Calculated properties

| compound | symmetry | theory | result |
|---|---|---|---|
| Zr₃O | R3̄c | GGA-PBEsol | unit cell volume (hexagonal axes) 418.4 Å³; number of atoms in the cell 24 |
| manganese disilicide | P6₄22 | GGA-PBEsol | unit cell volume (9 atoms) 103.2 Å³ |
| LiTlZnO3 | C2221 | r²SCAN+rVV10 | unit cell volume 305.5 Å³; number of atoms in the cell 24; volume per atom 12.73 Å³ |
| barium hexafluorogermanate | R3̄m | HSE | unit cell volume (hexagonal axes) 337.8 Å³; number of atoms in the cell 24 |